We ran r2SCAN meta-GGA on As1 Bi1 Sc4 Se2 (P2/m, #10) and found that its L* (CIELAB colour) is 65, its CIELAB red-green coordinate a* is 1, its CIE b* is -1 and its C* is 2.